Computed values

formula	symmetry	method	result
TlBa5I4	I4/m	r²SCAN+rVV10	per-atom electron population of the occupied Tl(6s) states 1.7; occupied Tl 6s band center relative to the Fermi level -6.05 eV; per-atom electron population of the occupied Tl(6p) states 3.9; occupied Tl 6p band center relative to the Fermi level -0.57 eV; per-atom electron population of the occupied Ba(5p) states 6.0; occupied Ba 5p band center relative to the Fermi level -14.90 eV
monoclinic NaSe<sub>4</sub>Ti	P2<sub>1</sub>/c	DFT-r2SCAN	per-atom electron population of the occupied Ti(3d) states 2.7; VBM-referenced center of mass of the occupied Ti 3d partial DOS -2.15 eV; per-atom electron population of the occupied Se(4p) states 4.4; VBM-referenced center of mass of the occupied Se 4p partial DOS -2.51 eV
triclinic C<sub>14</sub>H<sub>12</sub>Co<sub>3</sub>N<sub>2</sub>O<sub>12</sub>	P-1	r²SCAN+rVV10	per-atom electron population of the occupied C(2p) states 2.3; VBM-referenced center of mass of the occupied C 2p partial DOS -6.33 eV; per-atom electron population of the occupied O(2p) states 4.8; VBM-referenced center of mass of the occupied O 2p partial DOS -5.04 eV
tetragonal Ca<sub>2</sub>LaMgN	P4/mmm	r²SCAN+rVV10	per-atom electron population of the occupied La(5d) states 2.4; occupied La 5d band center relative to the Fermi level -1.60 eV; per-atom electron population of the occupied La(4f) states 0.2; occupied La 4f band center relative to the Fermi level -1.56 eV; per-atom electron population of the occupied N(2p) states 4.4; occupied N 2p band center relative to the Fermi level -2.51 eV
LiPdGeO4	Imma	DFT-r2SCAN	per-atom electron population of the occupied O(2p) states 5.0; VBM-referenced center of mass of the occupied O 2p partial DOS -4.27 eV
orthorhombic Ga<sub>3</sub>Ti<sub>2</sub>Zn	Cmmm	DFT-r2SCAN	per-atom electron population of the occupied Ti(3d) states 3.1; occupied Ti 3d band center relative to the Fermi level -1.68 eV; per-atom electron population of the occupied Zn(3d) states 9.9; occupied Zn 3d band center relative to the Fermi level -7.75 eV; per-atom electron population of the occupied Ga(4s) states 1.1; occupied Ga 4s band center relative to the Fermi level -6.87 eV
TlGeI2Br	I4cm	r²SCAN+rVV10	per-atom electron population of the occupied Tl(6s) states 2.0; VBM-referenced center of mass of the occupied Tl 6s partial DOS -5.56 eV; per-atom electron population of the occupied Tl(6p) states 0.8; per-atom electron population of the occupied Ge(4s) states 1.9; VBM-referenced center of mass of the occupied Ge 4s partial DOS -7.42 eV; per-atom electron population of the occupied Ge(4p) states 1.9
rhombohedral In<sub>3</sub>Sr<sub>4</sub>	R-3	DFT-r2SCAN	per-atom electron population of the occupied In(5s) states 1.6; occupied In 5s band center relative to the Fermi level -5.06 eV; per-atom electron population of the occupied In(5p) states 2.9; occupied In 5p band center relative to the Fermi level -1.04 eV
triclinic GeK<sub>2</sub>Li<sub>2</sub>O<sub>4</sub>	P-1	DFT-r2SCAN	per-atom electron population of the occupied O(2p) states 5.2; VBM-referenced center of mass of the occupied O 2p partial DOS -1.43 eV
monoclinic AgCu<sub>2</sub>SeTe	P2<sub>1</sub>/m	DFT-r2SCAN	per-atom electron population of the occupied Te(5p) states 4.6; occupied Te 5p band center relative to the Fermi level -3.36 eV; per-atom electron population of the occupied Se(4p) states 4.8; occupied Se 4p band center relative to the Fermi level -3.36 eV
monoclinic ordered Ta<sub>1.5</sub>Nb<sub>1.5</sub>Pd	C2/m	DFT-r2SCAN	per-atom electron population of the occupied Ta(5d) states 3.9; occupied Ta 5d band center relative to the Fermi level -2.14 eV; per-atom electron population of the occupied Nb(4d) states 4.3; occupied Nb 4d band center relative to the Fermi level -2.13 eV; per-atom electron population of the occupied Pd(4d) states 9.1; occupied Pd 4d band center relative to the Fermi level -3.94 eV
MnCr2Se3S	Cm	DFT-r2SCAN	per-atom electron population of the occupied S(3p) states 4.8; VBM-referenced center of mass of the occupied S 3p partial DOS -3.44 eV
orthorhombic Cu<sub>5</sub>PdZn<sub>2</sub>	Pbam	DFT-r2SCAN	per-atom electron population of the occupied Pd(4d) states 9.5; occupied Pd 4d band center relative to the Fermi level -3.41 eV; per-atom electron population of the occupied Cu(3d) states 9.8; occupied Cu 3d band center relative to the Fermi level -3.12 eV; per-atom electron population of the occupied Zn(3d) states 10; occupied Zn 3d band center relative to the Fermi level -7.63 eV
Cs3Na3CdBr8	R-3m	r²SCAN+rVV10	per-atom electron population of the occupied Cs(5p) states 6.0; VBM-referenced center of mass of the occupied Cs 5p partial DOS -6.74 eV; per-atom electron population of the occupied Cd(4d) states 10; VBM-referenced center of mass of the occupied Cd 4d partial DOS -6.63 eV; per-atom electron population of the occupied Br(4p) states 5.7; VBM-referenced center of mass of the occupied Br 4p partial DOS -0.75 eV
orthorhombic NiPaS<sub>5</sub>U<sub>2</sub>	Cmc2<sub>1</sub>	DFT-r2SCAN	per-atom electron population of the occupied Ni(3d) states 8.8; occupied Ni 3d band center relative to the Fermi level -1.84 eV; per-atom electron population of the occupied Pa(6d) states 2.8; per-atom electron population of the occupied Pa(5f) states 1.8; occupied Pa 5f band center relative to the Fermi level -1.49 eV; per-atom electron population of the occupied U(6d) states 2.2
monoclinic (H<sub>3</sub>O)<sub>2</sub>C<sub>2</sub>O<sub>2</sub>N<sub>8</sub>	C2/m	r²SCAN+rVV10	per-atom electron population of the occupied N(2p) states 2.9; VBM-referenced center of mass of the occupied N 2p partial DOS -4.83 eV
tetragonal GaLa<sub>2</sub>Zn	P4/mmm	DFT-r2SCAN	per-atom electron population of the occupied La(5d) states 2.4; occupied La 5d band center relative to the Fermi level -1.63 eV; per-atom electron population of the occupied La(4f) states 0.2; occupied La 4f band center relative to the Fermi level -0.89 eV; per-atom electron population of the occupied Zn(3d) states 9.9; occupied Zn 3d band center relative to the Fermi level -7.17 eV
BaAgSb	R3m	r²SCAN+rVV10	per-atom electron population of the occupied Sb(5p) states 4.6; VBM-referenced center of mass of the occupied Sb 5p partial DOS -2.20 eV
Hf3ZrC2Sb2	P3m1	DFT-r2SCAN	per-atom electron population of the occupied Hf(5d) states 3.0; per-atom electron population of the occupied Zr(4d) states 3.0; occupied Zr 4d band center relative to the Fermi level -2.88 eV; per-atom electron population of the occupied C(2p) states 3.3; occupied C 2p band center relative to the Fermi level -3.66 eV; per-atom electron population of the occupied Sb(5s) states 1.5
monoclinic B<sub>36</sub>CSc<sub>2</sub>Si<sub>9</sub>	Cm	DFT-r2SCAN	per-atom electron population of the occupied Sc(3d) states 1.6; VBM-referenced center of mass of the occupied Sc 3d partial DOS -3.28 eV; per-atom electron population of the occupied Si(3p) states 2.6; VBM-referenced center of mass of the occupied Si 3p partial DOS -3.20 eV; per-atom electron population of the occupied B(2p) states 2.4; per-atom electron population of the occupied C(2p) states 3.5
orthorhombic Cl<sub>5</sub>NaSnTl<sub>2</sub>	Cmc2<sub>1</sub>	r²SCAN+rVV10	per-atom electron population of the occupied Tl(6s) states 2.0; VBM-referenced center of mass of the occupied Tl 6s partial DOS -3.50 eV; per-atom electron population of the occupied Tl(6p) states 0.7; per-atom electron population of the occupied Sn(5s) states 1.9; VBM-referenced center of mass of the occupied Sn 5s partial DOS -4.64 eV; per-atom electron population of the occupied Sn(5p) states 1.3
monoclinic C<sub>8</sub>H<sub>6</sub>Br<sub>2</sub>Cu<sub>2</sub>N<sub>4</sub>	P2<sub>1</sub>/c	r²SCAN+rVV10	per-atom electron population of the occupied H(1s) states 0.6; VBM-referenced center of mass of the occupied H 1s partial DOS -7.24 eV; per-atom electron population of the occupied Br(4p) states 5.7; VBM-referenced center of mass of the occupied Br 4p partial DOS -2.49 eV
orthorhombic Au<sub>2</sub>Cs<sub>2</sub>Te<sub>4</sub>V	C222	r²SCAN+rVV10	per-atom electron population of the occupied Cs(5p) states 6.0; occupied Cs 5p band center relative to the Fermi level -9.29 eV; per-atom electron population of the occupied Au(5d) states 9.8; occupied Au 5d band center relative to the Fermi level -4.30 eV; per-atom electron population of the occupied V(3d) states 3.8; occupied V 3d band center relative to the Fermi level -1.80 eV
tetragonal HfOTiZr<sub>2</sub>	P4/mmm	DFT-r2SCAN	per-atom electron population of the occupied O(2p) states 4.9; occupied O 2p band center relative to the Fermi level -7.08 eV